Calculated properties

r2SCAN, harmonic gives trigonal Nd₈Al₃N₆ in P3̄m1 a r2SCAN first phonon gap ω_top/ω_bottom (no gap = 1) of 1, a zero-point energy E_ZP from r2SCAN phonons of 41.6 meV atom⁻¹ and a vib. entropy (298 K, r2SCAN) of 479 J/(mol K). r²SCAN predicts that Pt2Ga3 with Zn on 2 of 8 Pt sites and Al on 6 of 12 Ga sites (remark: it fails the test of stability) has a volume change on formation from the elements of -1.30 %, a formation energy relative to the pure elements of -0.636 eV/atom and an energy with respect to the most stable combination of other phases of 0.094 eV/atom.